* lutetium palladium germanide (LuPdGe) (space group No. 62): r2SCAN net moment per formula unit 0.00 μB